1. Ag7In (Fm-3m, no. 225): r²SCAN energy above hull 0.0 meV/atom, cohesive energy 2.84 eV/atom, states at Fermi level 0.21 per eV per atom, unenhanced Sommerfeld coefficient 3.92 mJ/(mol K²), density 10.16 g/cm³
2. YCu4Au8 (I4/mmm): r2SCAN, harmonic, at constant volume harmonic heat capacity at 298 K by r2SCAN 316 J/(mol K)